DFT results

Crystal	Space group	Method	Remark	Result
HfTa3Ge4As4	P4mm	r²SCAN	-	magnetic moment per formula unit 0.00 μB
BiMnRhO6	P42nm	r²SCAN+U	-	net moment 3.00 μB/formula unit
Ni6SiO8	Fm-3m	HSE	-	total spin moment 0.00 μB/formula unit
EuZnGeS4	Fddd	HSEsol	-	net moment per formula unit 3.5 μB
C5Fe2U3	I4/mmm	r²SCAN	-	net magnetic moment per formula unit 1.23 μB
MnS	P6_3/mmc	GGA-PBEsol	-	total magnetic moment per formula unit 0.00 μB
CaMgGa2C6	P6mm	r²SCAN	-	net moment per formula unit 0.00 μB
Cl4Cr2MgO2	P2_1/c	r²SCAN+rVV10	the magnetic order is undecided	magnetic moment per formula unit 6.00 μB
BCuS2	P2_1/c	r²SCAN	-	magnetic moment 0.00 μB per formula unit
CaErPr2Zn2	P4/mmm	r²SCAN	4f moments left out; the magnetic order is undecided	net moment 0.00 μB/formula unit
Bi2Pd6Sn	Pnma	r²SCAN+rVV10	-	net magnetic moment 0.00 μB/formula unit
Se7TeZn8	F-43m	r²SCAN	-	magnetic moment 0.00 μB per formula unit